Calculated properties

Cs2GeI2Br4 (I4/mmm, No. 139) by r2SCAN+rVV10 => theoretical minimum direct band gap with spin-orbit coupling 0.17 eV
Sc2Mn3Co (C2/m, No. 12) by DFT (r2SCAN) => plasma frequency 3.26 eV, rms Fermi velocity ⟨v_F²⟩^(1/2) 2.90 ×10⁵ m/s, ρ0 × λ 14.7 ×10⁻¹⁶ Ω m², ħω_p,min 2.84 eV, maximum plasma frequency 3.59 eV, ρλ along the most favorable axis 11.2 ×10⁻¹⁶ Ω m²
CsRb2MnH6 (Fm-3m, No. 225) by DFT (r2SCAN) => energy of cohesion 2.11 eV per atom, crystal density 3.43 g/cc
non-crystalline 71.7TiO2·21.4ZrO2·7Ta2O5 by r2SCAN+rVV10 (remark: a learned potential made the glass) => glass-limit thermal conductivity at 300 K from Cahill's formula 1.1 W m⁻¹ K⁻¹, high-temperature k_min from the Cahill model 1.3 W m⁻¹ K⁻¹, vL 5.87 km s⁻¹, S-wave velocity 3.13 km s⁻¹
NaAg5Br6 (C2/m, No. 12) by r2SCAN+rVV10 shifted to the HSE06 gap => long-wavelength refractive index 2.14, high-frequency dielectric constant 4.58, 589 nm refractive index 2.22, long-wavelength birefringence 0.003, Δn(589 nm) 0.004, optical absorption edge at 1 μm⁻¹ (direct transitions only) 3.92 eV
BaMg2Hf2O7 (I4/mmm) by DFT (r2SCAN) => heat of formation -3.41 eV per atom
MgCdZn2Se4 (I-42m) by r2SCAN + spin-orbit coupling => valence-band ΔSO 0.37 eV, valence-band spin splitting 0.00 meV, magnitude of the conduction-band spin splitting 0.00 meV
MgRhO3 (P21/m), (021) surface by DFT (r2SCAN) => r²SCAN adsorption energy of H -1.91 eV, r²SCAN adsorption energy of CH3 -0.76 eV, atomic hydrogen adsorption energy minus CH3 adsorption energy from the r²SCAN meta-GGA -1.15 eV
Mg3ZrTi2N6 (C2/m, No. 12), nitrogen-site vacancy (VN), Wyckoff position 8j (0.25, 0.17, 0.27) by hybrid DFT (HSE06) (remark: further charges may be stable; By its imaginary polar vibration the perfect crystal would distort at 0 K, and these numbers are for the undistorted form) => E(2+/3+) - E_VBM 1.00 eV, E_CBM - E(2+/3+) 0.51 eV, E(1+/2+) - E_VBM 1.43 eV, E_CBM - E(1+/2+) 0.08 eV, E(0/1+) - E_VBM 1.51 eV, E_CBM - E(0/1+) 0.00 eV
a-CaSiO3/GaN heterojunction by r2SCAN with hybrid band edges (remark: a learned potential made the glass; this method failed a lab check: barrier for electrons) => electron injection barrier 2.703 eV
La3AuO6 (P2/m) by DFT (r2SCAN) => electron effective mass mn* (density of states) 1.7 m₀, NC (300 K) 5.6e+19 per cm³, energy distance from the lowest conduction band to the next 2.42 eV, hole effective mass mh* 2.0 m₀, density-of-states mass md* for holes 4.1 m₀, Nv at 300 K 2.1e+20 per cm³
Pd2AuIn (P4/mmm, No. 123) by PET-OMAD-S (machine-learned potential) => arithmetic mean of the Voigt and Reuss shear moduli 50.93 GPa, E_VRH 137.7 GPa, elastic constant C11 212.3 GPa, elastic constant C12 110.6 GPa, elastic constant C13 140.6 GPa, elastic constant C33 186.5 GPa
rock-salt indium arsenide (Fm-3m, No. 225), uniaxial strain ∥ [110]: -3% by HISS => lowest optical-branch frequency at the BZ center (negative for an imaginary mode) 98.67 1/cm
Sc2MgHfRh4 (R-3m, No. 166) by DFT (r2SCAN) => nearest-neighbour bond length d(Hf–Rh) 2.70 Å, nearest-neighbour bond length d(Sc–Rh) 2.71 Å, nearest-neighbour bond length d(Mg–Rh) 2.79 Å
anorpiment (arsenic(III) sulfide) (P-1, No. 2), chlorine on the sulfur site (ClS), Wyckoff position 2i (0.31, 0.78, 0.62) by r2SCAN+rVV10 with HSE06 band edges => unpaired electron number in the q = +1 state 0.00, unpaired electron number in the q = 0 state 1, unpaired electron number in the q = -1 state 0.00
LaPdCd2(100) surface (Cmcm, No. 63), LaPdCd2 termination above LaPdCd2 by DFT (r2SCAN) => shift of the outer La atoms toward the vacuum, relative to the slab midplane -0.12 Å, shift of the outer Pd atoms toward the vacuum, relative to the slab midplane -0.11 Å, shift of the outer Cd atoms toward the vacuum, relative to the slab midplane -0.03 Å
FeB2O4 (P-1, No. 2), temperature: 600 K by r2SCAN+U => heat-carrier mean free path (median) 6.6 nm, median vg of heat-carrying phonons 4.1 km s⁻¹, median heat-carrier lifetime 1.7 ps
Hg7Se2Te5 (P1, No. 1), vanadium on the mercury site (site 5 of 7), 1/14 substitution by DFT (r2SCAN) (remark: doubtful: the moment doesn't fit the electron count, so bands are partly filled on this k-mesh) => net μ_spin per cell 2.889 Bohr magnetons, largest on-site spin moment 2.418 Bohr magnetons
Pt6Al (R-3, No. 148) by PET-OMat-S (machine-learned potential) (remark: without LO-TO splitting) => highest optical phonon frequency at Γ 300 1/cm
La5Rh3Se2(010) surface (Cmmm, No. 65) by DFT (r2SCAN) => surface energy σ 0.42 J/m²
Rb3MgPa3S8 (R-3m, No. 166) by r2SCAN+rVV10 => average volume per atom 28.6 Å³/atom
ScAg2Ga (Fm-3m, No. 225) by r2SCAN+rVV10 => average volume per atom 17.3 Å³/atom
I-42d AgAlS2(110) on I-42d AgGaS2(110), fit 3 by r2SCAN+rVV10 with HSE06 band edges (remark: this method missed its lab check) => barrier height for holes going from AgAlS2 to AgGaS2 -0.35 eV, barrier height for electrons going from AgGaS2 to AgAlS2 0.57 eV
Pd3Ag2Sn (Cmmm, No. 65) by DFT (r2SCAN) => unscreened intraband plasma energy 5.68 eV, minimum unscreened plasma energy over polarizations 4.53 eV, plasmonic figure of merit −ε′/ε″ at 633 nm 0.41, solar absorptance at zero transmittance 34 %, daylight transmittance of a 10 nm film 29 %, bandwidth of hyperbolic dispersion 0.00 eV